With r2SCAN, we obtain for zinc-blende ZnS (F-43m) (at 600 K) a median MFP of heat-carrying phonons of 120 nm, a κ-weighted median phonon speed of 2.7 km/s and a median phonon scattering time for heat-carrying modes of 39 ps.
Calculations on triclinic PtSe2F (P-1, No. 2) (temp. 300 K) with r2SCAN+rVV10 yield a median MFP of heat-carrying phonons of 28 nm, a κ-weighted median phonon speed of 2.1 km/s and a median phonon scattering time for heat-carrying modes of 12 ps.
With r2SCAN+U, we obtain for monoclinic Ta2Mn2O7 (C2/m, No. 12) (temp. 300 K) a median MFP of heat-carrying phonons of 8.1 nm, a κ-weighted median phonon speed of 2.2 km/s and a median phonon scattering time for heat-carrying modes of 3.0 ps.
Calculations on trigonal TiZnTeO6 (P-31c, No. 163) (temp. 600 K) with r2SCAN yield a median MFP of heat-carrying phonons of 3.4 nm, a κ-weighted median phonon speed of 2.9 km/s and a median phonon scattering time for heat-carrying modes of 1.2 ps.
Calculations on Li5TaO5 (C2/c) (at 300 K) with r2SCAN yield a median MFP of heat-carrying phonons of 21 nm, a κ-weighted median phonon speed of 3.2 km/s and a median phonon scattering time for heat-carrying modes of 6.3 ps.
Calculations on belovite-type NaSr3GdP3O12F (temp. 300 K) with r2SCAN yield a median MFP of heat-carrying phonons of 15 nm, a κ-weighted median phonon speed of 2.6 km/s and a median phonon scattering time for heat-carrying modes of 4.6 ps.
With r2SCAN+rVV10, we obtain for tetragonal SnCdAg2Te4 (I-42m, No. 121) (temp. 300 K) a median MFP of heat-carrying phonons of 18 nm, a κ-weighted median phonon speed of 1.4 km/s and a median phonon scattering time for heat-carrying modes of 11 ps.
Calculations on tetragonal SnBeCu2S4 (I-42m, No. 121) (temp. 300 K) with r2SCAN yield a median MFP of heat-carrying phonons of 130 nm, a κ-weighted median phonon speed of 2.7 km/s and a median phonon scattering time for heat-carrying modes of 41 ps.